DFT results

Nb<sub>2</sub>Fe in #65 by r²SCAN => conventional cell volume 479.1 Å³, number of atoms in the cell 30, volume per atom 15.97 Å³
face-centered cubic lead by GGA-PBEsol => unit-cell volume (4 atoms) 120.1 Å³, volume per atom 30.01 Å³
MnB<sub>12</sub>S<sub>11</sub>O<sub>54</sub> in #1 by r2SCAN+rVV10 => unit cell volume 821.3 Å³, number of formula units Z 1, volume per atom 10.53 Å³
Si<sub>6</sub>CSn<sub>2</sub>Ge<sub>3</sub> in #5 by HISS => unit cell volume (24 atoms) 486.7 Å³
rhombohedral Ba<sub>2</sub>BiTaO<sub>6</sub> by r2SCAN+rVV10 => unit cell volume (hexagonal axes, 30 atoms) 468.5 Å³
NdThB<sub>2</sub>CN<sub>3</sub> in #155 by r²SCAN => unit cell volume (hexagonal axes) 920.9 Å³, number of formula units Z 9
Ge<sub>3</sub>Sb<sub>4</sub> in #6 by r2SCAN+rVV10 => conventional cell volume 2138 Å³, number of atoms in the cell 77
HfMo<sub>3</sub>Se<sub>2</sub>Te<sub>6</sub> in #156 by r2SCAN+rVV10 => volume of the conventional unit cell (Z = 1) 306.7 Å³
NaZr<sub>2</sub>AsTe<sub>2</sub> in #164 by r²SCAN => unit cell volume 151.4 Å³, number of formula units Z 1
Ga<sub>3</sub>AlPSb<sub>3</sub> in #160 by GGA-PBEsol => cell volume (hexagonal axes) 637.6 Å³, number of atoms in the cell 24, volume per atom 26.56 Å³
Sn<sub>2</sub>GaO in #160 by MACE-MPA-0 (machine-learned potential) => conventional cell volume (hexagonal axes, Z = 3) 256.7 Å³, volume per atom 21.39 Å³
AlBO3 in C2/c by r²SCAN => volume of the unit cell 425.2 Å³, number of formula units Z 8, volume per atom 10.63 Å³
Cs<sub>2</sub>KMg<sub>2</sub>I<sub>7</sub> in #139 by r2SCAN+rVV10 => cell volume V (24 atoms) 1005 Å³, volume per atom 41.87 Å³
CaFe2Al3 in P6/mmm by r²SCAN => cell volume 102.6 Å³, number of formula units Z 1, volume per atom 17.10 Å³
MgScGa in #194 by HSE => unit cell volume (Z = 2) 115.9 Å³
Li<sub>2</sub>CdPb in #166 by r²SCAN => unit cell volume (hexagonal axes, 24 atoms) 476.4 Å³
Li3MgTaO5 in P-1 by r²SCAN => volume of the conventional unit cell (20 atoms) 184.8 Å³
K<sub>2</sub>LiCuPbO<sub>4</sub> in #8 by r²SCAN => conventional cell volume (18 atoms) 261.3 Å³, volume per atom 14.51 Å³
LiMgInF6 in P312 by r²SCAN => cell volume V 106.6 Å³, number of formula units Z 1, volume per atom 11.84 Å³
PtAl<sub>4</sub>Ge<sub>5</sub> in #2 by r²SCAN => cell volume V (Z = 8) 1630 Å³
BaCu<sub>2</sub>O<sub>3</sub> in #65 by GGA-PBEsol => conventional cell volume 175.7 Å³, number of atoms in the cell 12, volume per atom 14.65 Å³
indium fluoride in #167 by GGA-PBE => conventional cell volume (hexagonal axes, 24 atoms) 394.1 Å³, volume per atom 16.42 Å³
Pa<sub>2</sub>NiBi<sub>4</sub> in #115 by r2SCAN+rVV10 => unit cell volume 184.2 Å³, number of atoms in the cell 7, volume per atom 26.32 Å³
SrBeN<sub>3</sub> in #127 by GGA-PBE => unit cell volume (20 atoms) 268.8 Å³